First-principles data

Within r2SCAN meta-GGA, Ni2IrSe4 (Imma, #74) is found to have a heat of formation of -0.36 eV per atom.
Within r2SCAN+rVV10, Cd2ICl3 (C2/m, #12) is found to have a heat of formation of -1.23 eV per atom.